Calculated properties

CuMoO4 (No. 63) by DFT (r2SCAN) (remark: other calculations of this phase find no net moment) → total magnetic moment 1.00 μB per formula unit
EuCu9Sn4 (I4/mcm) by PBE+U → total magnetic moment 7.04 μB per formula unit
Cs2BaTe2 (No. 72) by r²SCAN+rVV10 → total magnetic moment 0.00 μB per formula unit
Au5Ge3F (No. 129) by DFT (r2SCAN) → total magnetic moment 0.00 μB per formula unit
MgMn2Au3 (No. 123) by HISS (remark: not the ground state) → total magnetic moment 9.23 μB per formula unit
Bi2SnS4 (No. 166) by DFT (r2SCAN) → total magnetic moment 0.00 μB per formula unit
CdCl2-type CdBr2 by r²SCAN+D4 → total magnetic moment 0.00 μB per formula unit
GdOBr (P4/nmm) by DFT (LDA) (remark: other calculations of this phase find no net moment) → total magnetic moment 7.00 μB per formula unit
RaBaFeWO6 (P42/mmc) by r²SCAN+U → total magnetic moment 0.00 μB per formula unit
KSr2Ni2O6 (No. 139) by r²SCAN+U (remark: the magnetic order is undecided) → total magnetic moment 1.00 μB per formula unit
NbMoSeTe3 (P3m1) by DFT (LDA) → total magnetic moment 0.00 μB per formula unit
Y3Al (No. 221) by DFT (r2SCAN) → total magnetic moment 1.43 μB per formula unit